Computed values

Compound & Space group & Functional & Result \\
\hline
intermetallic NbFe$_2$ & Fd$\bar{3}$m & DFT (r2SCAN) & unscreened plasma energy of free electrons 4.18 eV; lowest plasmon 9.74 eV; plasmonic quality −ε1/ε2 at 633 nm 0.01; sunlight absorbed by an opaque piece 39 %; daylight through a 10 nm film 16 %; mean interband ε2 from 800 to 2500 nm 43 \\
Sc5SnSe4 & I4/m & DFT (r2SCAN) & unscreened plasma energy of free electrons 4.19 eV; least unscreened plasma energy over polarisations 4.02 eV; lowest plasmon 17.67 eV; sunlight absorbed by an opaque piece 54 %; daylight through a 10 nm film 40 %; width of hyperbolic range 0.00 eV \\
intermetallic Sc$_2$Ni$_2$Cu & Immm & DFT (r2SCAN) & unscreened plasma energy of free electrons 3.60 eV; least unscreened plasma energy over polarisations 2.69 eV; lowest plasmon 13.21 eV; sunlight absorbed by an opaque piece 40 %; daylight through a 10 nm film 23 %; width of hyperbolic range 0.00 eV \\
zirconium nickel silicide ZrNiSi & P2$_1$/m & DFT (r2SCAN) & unscreened plasma energy of free electrons 1.62 eV; least unscreened plasma energy over polarisations 1.07 eV; lowest plasmon 18.24 eV; sunlight absorbed by an opaque piece 47 %; daylight through a 10 nm film 23 %; width of hyperbolic range 0.00 eV \\
cerium hafnium nitride CeHf$_3$N$_4$ & R$\bar{3}$m & DFT (r2SCAN) & unscreened plasma energy of free electrons 4.94 eV; least unscreened plasma energy over polarisations 4.71 eV; lowest plasmon 2.98 eV; width of clear window above plasmon 0.00 eV; plasmonic quality −ε1/ε2 at 633 nm 1.3; sunlight absorbed by an opaque piece 31 % \\
intermetallic Ca$_{12}$Cu$_6$Ga & Im$\bar{3}$ & DFT (r2SCAN) & unscreened plasma energy of free electrons 2.25 eV; lowest plasmon 10.16 eV; plasmonic quality −ε1/ε2 at 633 nm 0.59; sunlight absorbed by an opaque piece 35 %; daylight through a 10 nm film 41 %; mean interband ε2 from 800 to 2500 nm 38 \\
intermetallic Ba$_2$PdAu & Fm$\bar{3}$m & DFT (r2SCAN) & unscreened plasma energy of free electrons 4.52 eV; lowest plasmon 1.16 eV; interband onset 1.15 eV; width of clear window above plasmon 0.00 eV; sunlight absorbed by an opaque piece 51 %; daylight through a 10 nm film 26 % \\
intermetallic RhAgZn$_2$ & P4/mmm & DFT (r2SCAN) & unscreened plasma energy of free electrons 6.60 eV; least unscreened plasma energy over polarisations 6.12 eV; plasmonic quality −ε1/ε2 at 633 nm 0.27; sunlight absorbed by an opaque piece 36 %; daylight through a 10 nm film 29 %; width of hyperbolic range 0.00 eV \\
intermetallic In$_2$Sn & Fm$\bar{3}$m & DFT (r2SCAN) & unscreened plasma energy of free electrons 4.74 eV; lowest plasmon 11.62 eV; plasmonic quality −ε1/ε2 at 633 nm 0.65; sunlight absorbed by an opaque piece 25 %; daylight through a 10 nm film 18 %; mean interband ε2 from 800 to 2500 nm 81 \\
intermetallic TaPt$_6$Al & P4/mmm & DFT (r2SCAN) & unscreened plasma energy of free electrons 2.02 eV; least unscreened plasma energy over polarisations 1.93 eV; sunlight absorbed by an opaque piece 42 %; daylight through a 10 nm film 12 %; width of hyperbolic range 0.00 eV; mean interband ε2 from 800 to 2500 nm 28 \\
gold tin telluride AuSnTe & P2$_1$3 & r2SCAN+rVV10 & unscreened plasma energy of free electrons 3.08 eV; lowest plasmon 14.77 eV; sunlight absorbed by an opaque piece 42 %; daylight through a 10 nm film 16 %; mean interband ε2 from 800 to 2500 nm 38 \\
Ba2Pt6GaSn & C2/m & DFT (r2SCAN) & unscreened plasma energy of free electrons 2.91 eV; least unscreened plasma energy over polarisations 2.18 eV; lowest plasmon 11.32 eV; sunlight absorbed by an opaque piece 46 %; daylight through a 10 nm film 24 %; width of hyperbolic range 0.00 eV \\
intermetallic Ni$_3$ZnGa$_2$ & P4/mmm & DFT (r2SCAN) & unscreened plasma energy of free electrons 6.63 eV; least unscreened plasma energy over polarisations 6.42 eV; lowest plasmon 15.40 eV; plasmonic quality −ε1/ε2 at 633 nm 0.34; sunlight absorbed by an opaque piece 38 %; daylight through a 10 nm film 42 % \\
CaAu2Ge2 & I4/mmm & DFT (r2SCAN) & unscreened plasma energy of free electrons 6.38 eV; least unscreened plasma energy over polarisations 4.81 eV; lowest plasmon 13.34 eV; plasmonic quality −ε1/ε2 at 633 nm 0.84; sunlight absorbed by an opaque piece 34 % \\
intermetallic ZrV$_2$Al$_5$ & I4/mmm & DFT (r2SCAN) & unscreened plasma energy of free electrons 3.00 eV; least unscreened plasma energy over polarisations 2.20 eV; lowest plasmon 17.04 eV; sunlight absorbed by an opaque piece 44 %; daylight through a 10 nm film 21 %; width of hyperbolic range 0.00 eV \\
lanthanum palladium gallium silicide La$_2$Pd$_3$GaSi$_4$ & P$\bar{4}$m2 & DFT (r2SCAN) & unscreened plasma energy of free electrons 4.61 eV; least unscreened plasma energy over polarisations 2.52 eV; lowest plasmon 15.14 eV; sunlight absorbed by an opaque piece 44 %; daylight through a 10 nm film 26 %; width of hyperbolic range 0.00 eV \\
vanadium manganese silicide V$_4$Mn$_5$Si & P4/mmm & DFT (r2SCAN) & unscreened plasma energy of free electrons 3.92 eV; least unscreened plasma energy over polarisations 2.24 eV; lowest plasmon 16.42 eV; sunlight absorbed by an opaque piece 46 %; daylight through a 10 nm film 24 %; width of hyperbolic range 0.00 eV \\
scandium iridium hydride ScIrH$_3$ & Cmcm & DFT (r2SCAN) & unscreened plasma energy of free electrons 4.16 eV; least unscreened plasma energy over polarisations 1.01 eV; lowest plasmon 9.29 eV; sunlight absorbed by an opaque piece 55 %; daylight through a 10 nm film 49 %; width of hyperbolic range 1.46 eV \\
intermetallic La$_2$AuAl$_7$ & P$\bar{4}$m2 & DFT (r2SCAN) & unscreened plasma energy of free electrons 2.34 eV; least unscreened plasma energy over polarisations 1.83 eV; lowest plasmon 13.51 eV; plasmonic quality −ε1/ε2 at 633 nm 0.15; sunlight absorbed by an opaque piece 37 %; daylight through a 10 nm film 17 % \\
intermetallic Nb$_4$RuPt$_3$ & Pmmm & DFT (r2SCAN) & unscreened plasma energy of free electrons 6.45 eV; least unscreened plasma energy over polarisations 5.89 eV; lowest plasmon 13.04 eV; sunlight absorbed by an opaque piece 35 %; daylight through a 10 nm film 14 %; width of hyperbolic range 0.00 eV \\
intermetallic Ca$_2$Pd$_2$Sn$_3$ & C2/m & DFT (r2SCAN) & unscreened plasma energy of free electrons 4.46 eV; least unscreened plasma energy over polarisations 4.20 eV; lowest plasmon 12.80 eV; plasmonic quality −ε1/ε2 at 633 nm 0.22; sunlight absorbed by an opaque piece 41 %; daylight through a 10 nm film 29 % \\
Sc$_5$GeO$_5$ & C2/m & DFT (r2SCAN) & unscreened plasma energy of free electrons 2.54 eV; least unscreened plasma energy over polarisations 1.61 eV; lowest plasmon 1.27 eV; width of clear window above plasmon 0.03 eV; sunlight absorbed by an opaque piece 73 %; daylight through a 10 nm film 68 % \\
Sc$_3$CNS & P$\bar{3}$m1 & DFT (r2SCAN) & unscreened plasma energy of free electrons 2.50 eV; least unscreened plasma energy over polarisations 0.18 eV; lowest plasmon 14.18 eV; sunlight absorbed by an opaque piece 65 %; daylight through a 10 nm film 46 %; width of hyperbolic range 0.38 eV \\
intermetallic Ag$_{12}$ZnSn$_3$ & P4/mmm & DFT (r2SCAN) & unscreened plasma energy of free electrons 7.05 eV; least unscreened plasma energy over polarisations 6.54 eV; plasmonic quality −ε1/ε2 at 633 nm 2.7; sunlight absorbed by an opaque piece 19 %; daylight through a 10 nm film 41 %; width of hyperbolic range 0.00 eV \\